Q: What does r2SCAN give for ZnYbCl₅ (#12)?
A: The unit cell volume is 786.0 Å³, the number of atoms in the cell is 28 and the volume per atom is 28.07 Å³.

Task: estimate the HSE06 result for sodium sulfite (Na₂SO₃) (#147).
Answer: unit cell volume 159.5 Å³ and number of atoms in the cell 12